First-principles data

[MACE-MPA-0 (machine-learned potential)] SrGa2O4 (strontium gallate) (C2): unit cell volume (28 atoms) = 427.5 Å³, volume per atom = 15.27 Å³
[LDA] SrCaSn2N4 (P4mm): unit cell volume = 125.1 Å³, number of formula units Z = 1, volume per atom = 15.64 Å³
[PBEsol] nine-layer rhombohedral barium ruthenium trioxide: unit cell volume (hexagonal axes) = 603.0 Å³, number of formula units Z = 9, volume per atom = 13.40 Å³
[r2SCAN] Au2CrPd5 (I4/mmm): unit cell volume = 248.3 Å³, number of atoms in the cell = 16
[r2SCAN] HfNi2Te2 (P21/m): unit cell volume (10 atoms) = 220.6 Å³
[PBE+D3(BJ)] BiSbTe3 (R3m): unit cell volume (hexagonal axes) = 484.8 Å³, number of atoms in the cell = 15
[r2SCAN+U+rVV10] B2Co9O50Si16Ti3 (P-1): unit cell volume = 915.2 Å³, number of formula units Z = 1
[PBEsol] Ge2HfO8Si (P3m1): unit cell volume (12 atoms) = 263.5 Å³, volume per atom = 21.96 Å³
[r2SCAN+rVV10] CuO4Sn3 (Pmm2): unit cell volume (8 atoms) = 134.3 Å³
[PBEsol] AgAl2Zr2 (P4/mbm): unit cell volume = 186.8 Å³, number of formula units Z = 2, volume per atom = 18.68 Å³
[r2SCAN] GeSn4Te5 (I4): unit cell volume = 633.2 Å³, number of formula units Z = 2
[SevenNet-l3i5 (machine-learned potential)] Sn2OFBr (Cmme): unit cell volume (20 atoms) = 427.5 Å³